DFT results

At the r2SCAN meta-GGA level, K2HfSi3O9 (P63/m) shows a valence-band separation Ev1 − Ev2 of 0.00 eV.